We ran r2SCAN meta-GGA on tetragonal BiLa₂O₄Th in P4/mmm, No. 123 and found that its unit-cell volume (Z = 1) is 161.0 Å³.